With r²SCAN, we obtain for HfNb2WO10 (space group P4) (at 10 GPa) a median energy of optical transitions of 7.363 eV.
With evGW@r2SCAN, we obtain for ordered Mg0.75Zn0.25S (space group P-43m, No. 215) a median energy of optical transitions of 9.283 eV.
Calculations on Ti2PtNiSi2 (space group R3m) (+2.4% uniaxial strain along [11-20]) with HSE12s (remark: doubtful: the result may have an error that comes from the set-up or the analysis) yield a median energy of optical transitions of 3.213 eV.
Calculations on Zn5HgSe3Te3 (space group P3m1) (at 1.5 GPa) with r²SCAN yield a median energy of optical transitions of 4.992 eV.